First-principles data

r2SCAN+rVV10 gives NaInSnSb (R-3m, #166) a magnetic moment per formula unit of 0.00 μB.

r2SCAN+rVV10 gives SrNbVO6 (P21/c, #14) a magnetic moment per formula unit of 0.00 μB.

r2SCAN gives Ta3CdP2S2 (P-3m1, #164) a magnetic moment per formula unit of 0.00 μB.

r2SCAN gives NaGdMgWO6 (P21, #4) a magnetic moment per formula unit of 0.00 μB.